SiC [P3m1, trigonal], Cu atom occupying a Si lattice site (Cu_Si) (site 5 of 5), on 1 of 35 sublattice sites | r2SCAN+rVV10 | net spin magnetization integrated over the cell: 3 μB | highest spin moment of any atom: 0.590 μB
K2RuOF4 [Pbam] | r2SCAN | average Bader volume per K atom: 19.2 Å^3 | average Bader volume per Ru atom: 10.8 Å^3 | average Bader volume per O atom: 13.5 Å^3 | average Bader volume per F atom: 14.8 Å^3
orthorhombic La(CO3)(OH) [P212121, orthorhombic] | r2SCAN | phonon free energy at 50 K: 122 meV/atom | phonon free energy at 100 K: 120 meV/atom | phonon free energy at 200 K: 111 meV/atom | phonon free energy at 298 K: 96 meV/atom | phonon free energy at 600 K: 20 meV/atom | phonon free energy at 1000 K: -130 meV/atom
alumina covered by crystalline MoNbN2, interfacial oxygen 4.5 nm⁻² | r2SCAN (remark: a learned potential made the glass; this method failed its lab check) | metal gate effective work function: 5.553 eV
YScOsO6 [P-31c] | r2SCAN | Curie transition temperature: 198 K | mean-field estimate of the ordering temperature: 251 K | θCW: 251 K | spin wave (SW) bandwidth WSW: 87 meV
Ta2Te3 [P21/m, monoclinic] | r2SCAN+rVV10 (remark: metallic, and in good metals electrons carry most of the heat) | B/G: 1.50 | longitudinal wave velocity: 2.78 km s⁻¹ | sound velocity vT (shear mode): 1.65 km s⁻¹ | average sound velocity: 1.83 km s⁻¹ | characteristic Debye temperature Θ: 183 K | minimal lattice thermal conductivity (k_min): 0.38 W m-1 K-1
CaNiRhO4 [C2/c, monoclinic] | r2SCAN+U | G: 46.7 GPa | Young's modulus (Y): 125 GPa | ν: 0.33 | mass per unit volume: 5.48 g cm⁻³ | bulk modulus B: 110 GPa | universal anisotropy factor AU: 1.3
AuSn2Sb [R-3m], +3% biaxial strain in the (0001) plane, other dimensions held | PBEsol | lowest zone-center optical phonon frequency (negative if imaginary): 61.07 cm⁻¹
Ta2NiSi2 [Immm, orthorhombic] | r2SCAN | average DOS within approximately ±0.2 eV of the Fermi level: 0.220 states/eV per atom
VCrMnGe [F-43m, cubic] | PET-OMat-S (machine-learned potential) (remark: without LO-TO splitting) | highest optical phonon frequency at Γ: 278 cm⁻¹
LiGeBO4 [I-4] | r2SCAN | G: 63.4 GPa | Young's modulus (Y): 156 GPa | ν: 0.23 | mass per unit volume: 3.67 g cm⁻³ | bulk modulus B: 97.8 GPa | universal anisotropy factor AU: 0.46
Bi2TeSe2 [R3m, rhombohedral], conduction electrons | HSE06+SOC | peak relaxation-time-normalized power factor at 300 K: 1.9 ×10¹⁰ W/(m K² s) | peak relaxation-time-normalized power factor at 600 K: 6.3 ×10¹⁰ W/(m K² s) | peak relaxation-time-normalized power factor at 900 K: 12 ×10¹⁰ W/(m K² s)
V12AuGa3 [Pmmm] | r2SCAN | G: 76.3 GPa | Young's modulus (Y): 194 GPa | ν: 0.27 | mass per unit volume: 7.54 g cm⁻³ | bulk modulus B: 139 GPa | universal anisotropy factor AU: 0.22
HfPdGa [P-6m2, hexagonal] | PBEsol+SOC | lowest zone-center optical phonon frequency (negative if imaginary): 95.50 cm⁻¹
La8CuZn2 [C2/m] | r2SCAN | maximum ρλ over the transport axes: 36.6 ×10⁻¹⁶ Ω m²
La2FePtO6 [P-1, triclinic] | r2SCAN+U | G: 32.8 GPa | Young's modulus (Y): 91.9 GPa | ν: 0.40 | mass per unit volume: 8.15 g cm⁻³ | bulk modulus B: 146 GPa | universal anisotropy factor AU: 7.1